First-principles data

With r2SCAN meta-GGA, we obtain for BeZn4S5 [No. 160] (remark: without LO-TO splitting) a highest zone-center phonon frequency of 598 cm⁻¹.
With PET-MAD-S 1.6 (machine-learned potential), we obtain for Pt3CuAl2 [No. 156] (+1.2% (0001) biaxial strain) (remark: without LO-TO splitting) a highest zone-center phonon frequency of 417 cm⁻¹.